First-principles data

crystal, space group, system, theory, remark, highest-frequency Γ mode without LO–TO splitting [cm-1]
tetragonal AgAu2In2Sn, P-4m2, -0.75% biaxial strain in the (001) plane, HSE06, without LO-TO splitting, 148